scheelite SrWO4 (I4_1/a, No. 88), native O interstitial, under the most favorable growth conditions for the defect by r²SCAN with HSE06 band edges -> defect formation energy at mid-gap 2.44 eV
hexagonal intermetallic YAu4Sn (P6/mmm, No. 191) by r2SCAN -> mean Bader atomic volume of yttrium 14.6 Å^3, mean Bader atomic volume of gold 22.1 Å^3, mean Bader atomic volume of tin 21.2 Å^3
tetragonal Bi2Cu2O2SeS (P4mm, No. 99), hole transport by r²SCAN+SOC (remark: The undoped crystal's own electrons and holes change the coefficient by 10 μV/K or more up to 10¹⁸ per cm³ at 300 K, up to 10¹⁹ at 600 K and up to 10²⁰ at 900 K, and the second set's often at heavier doping and lower temperature too. Those values, of which some even have their sign reversed, hang on the gap, and on giving electrons and holes the same relaxation time. r2SCAN usually makes a gap too narrow. HSE06 gives these bands a gap of 0.82 eV) -> thermoelectric power at 600 K and a carrier density of 1e+18 cm⁻³ -129 uV/K, thermoelectric power at 600 K and a carrier density of 1e+19 cm⁻³ 213 uV/K, thermoelectric power at 600 K and a carrier density of 1e+20 cm⁻³ 346 uV/K, thermoelectric power at 600 K and a carrier density of 1e+21 cm⁻³ 169 uV/K
hexagonal rubidium titanium fluoride (Rb2TiF6) (P6_3mc, No. 186) by r2SCAN -> powder SHG coefficient 0.05 pm/V, maximum SHG coefficient d for parallel pump and harmonic polarizations 0.06 pm/V, Miller's delta 0.031 pm/V
cubic intermetallic TiCoBeGa (F-43m, No. 216) by HSE06 -> calculated electronic band gap 0.8 eV
cubic aluminum vanadium oxide (AlVO4) (Fd-3m, No. 227) by r2SCAN -> hole eff. mass (directional harmonic avg.) 1.416 m_0
CdGeAsP (I212121) by HSE06+SOC -> thermopower S (undoped, T = 600 K) -595 uV/K, thermopower S (undoped, T = 900 K) -397 uV/K
cubic intermetallic TiNiRhIn (F-43m, No. 216) by r2SCAN -> λ_dip (reflectance) 560 nm, reflectance R(λ_dip) 43 %
monoclinic Ag4CdFe2SnO8 (C2/m, No. 12) by HSE06 -> net spin moment 0.0 Bohr magnetons per atom
double perovskite Sr2NiMoO6 (I4/m, No. 87), (101)-oriented surface, terminated by a half layer of Ni, with O beneath by r²SCAN+U -> E − E_VBM of occupied surface states 0.13 eV, E_CBM − E_SS (lowest unoccupied surface state) 0.42 eV, isotropic surface stress f (tensile positive) -1.5 N/m
Mn6O11F (Amm2) by r²SCAN+U -> net spin moment 0.7 Bohr magnetons per atom
rhombohedral BeMg3S2Te2 (R3m, No. 160) by HSEsol -> volume 25 Å³ per atom
cubic lanthanum yttrium oxide (La3YO6) (Ia-3, No. 206), neutral O-site vacancy, μ_O at the O-rich limit by r2SCAN -> unrelaxed formation energy E_f 6.85 eV, ΔM_tot 0.0 μ_B
orthorhombic rubidium bismuth niobium oxide (RbBiNb2O7) (Pmc2_1, No. 26) by r2SCAN -> 4p orbital population per Rb atom (occupied states) 6.0, occupied Rb 4p band center relative to the valence band maximum -8.95 eV, 6s orbital population per Bi atom (occupied states) 1.8, occupied Bi 6s band center relative to the valence band maximum -7.61 eV, 6p orbital population per Bi atom (occupied states) 1.3, occupied Bi 6p band center relative to the valence band maximum -3.27 eV
tetragonal hafnium copper silicide (HfCuSi2) (P4/nmm, No. 129) by PBEsol -> calculated density 8.37 g/cm³, energy above the lowest-energy combination of other phases 4 meV/atom, D(E_F) 0.38 per eV per atom
BaAg2SnSe2S2 (C2) by r²SCAN+SOC (remark: The undoped crystal's own electrons and holes change the coefficient by 10 μV/K or more up to 10¹⁸ per cm³ at 900 K, and the second set's often at heavier doping and lower temperature too. Those values hang on the gap, and on giving electrons and holes the same relaxation time. r2SCAN usually makes a gap too narrow. HSE06 gives these bands a gap of 1.10 eV) -> thermopower of the undoped material at room temperature assuming DOS-proportional scattering -455 uV/K, thermopower of the undoped material at 600 K assuming DOS-proportional scattering -239 uV/K, thermopower of the undoped material at 900 K assuming DOS-proportional scattering -134 uV/K
orthorhombic intermetallic Sc3RhZn (Cmcm, No. 63) by r2SCAN -> ΔE_f -0.5 eV per atom
cubic intermetallic CrRuIrAl (F-43m, No. 216) by r2SCAN -> ΔE_f -0.6 eV per atom
TiNb3S4Se4 (P3m1), at 3 GPa by r²SCAN+D3(BJ)-ATM -> net spin moment 0.2 Bohr magnetons per atom
Ba2Ir7O18 (P-1) by r2SCAN -> elastic modulus c11 264 GPa, elastic modulus c12 107 GPa, elastic modulus c13 94.6 GPa, elastic modulus c22 272 GPa, elastic modulus c23 108 GPa, elastic modulus c33 204 GPa
rhombohedral copper rhodium fluoride (CuRhF6) (R-3, No. 148) by r2SCAN -> effective valence band density of states (300 K) 3e+20 per cm³, spacing between the uppermost valence band and the next one of like spin 0.00 eV, energy offset to the valence-band maximum of the other spin channel 0.26 eV
rhombohedral PaHSeI (R3m, No. 160) by r²SCAN+rVV10 -> main component V_zz of the EFG tensor at I 5.57 ×10²¹ V/m², EFG asymmetry (I) 0.00, I quadrupolar coupling magnitude 92.6 MHz, frequency of the uppermost I NQR line 27.8 MHz
tetragonal intermetallic Ti5FeRh4 (P4/mmm, No. 123) by r2SCAN -> density of electronic states at ε_F 0.71 per eV per atom
monoclinic cesium strontium neptunium oxide (CsSrNp2O7) (C2/m, No. 12) by r²SCAN+U -> 5p orbital population per Cs atom (occupied states) 5.9, occupied Cs 5p band center relative to the valence band maximum -7.67 eV, 6d orbital population per Np atom (occupied states) 1.6, occupied Np 6d band center relative to the valence band maximum -4.06 eV, 5f orbital population per Np atom (occupied states) 3.6, occupied Np 5f band center relative to the valence band maximum -2.03 eV
orthorhombic potassium sodium chloride (KNa3Cl4) (Cmmm, No. 65) by r²SCAN+rVV10 -> effective hole mass parallel to a 3.1 m_0, m*_h,∥c 3.9 m_0, hole effective mass along the b axis 4.0 m_0
orthorhombic intermetallic Fe7Ni5 (Cmmm, No. 65) by r2SCAN -> 3d orbital population per Fe atom (occupied states) 6.7, occupied Fe 3d band centre relative to E_F -3.10 eV, 3d orbital population per Ni atom (occupied states) 8.8, occupied Ni 3d band centre relative to E_F -2.48 eV
tetragonal intermetallic CaMgIn (I4/mmm, No. 139) by r2SCAN -> CIELAB lightness 82, color coordinate a* -4, b* 2, CIELAB chroma C* 4
tetragonal titanium nitride (Ti4N5) (I4/m, No. 87) by r2SCAN -> plasma frequency ω_p 3.6 eV, square root of the mean-square Fermi velocity 0.47 ×10⁶ m/s, density of states at the Fermi level for both spins 0.22 per eV per atom, λ_ep 1.01, transport EPC parameter 1.06, λ_tr-weighted median phonon energy 18 meV
orthorhombic potassium silver oxide (KAgO2) (Pmmm, No. 47) by r2SCAN -> conduction-band effective mass 0.86 m_0
pyrochlore Tb2Ti2O7 by r2SCAN (remark: without LO-TO splitting) -> highest phonon wavenumber at q = 0 (without LO–TO splitting) 780 cm-1
orthorhombic intermetallic Ca3AuGa2 (Cmmm, No. 65) by r2SCAN -> main component V_zz of the EFG tensor at Ga -0.69 ×10²¹ V/m², EFG asymmetry (Ga) 0.48, Ga quadrupolar coupling magnitude 2.85 MHz, frequency of the uppermost Ga NQR line 1.48 MHz
AgW(PO4)2 (C2/m) by r²SCAN+U -> net spin moment 0.0 Bohr magnetons per atom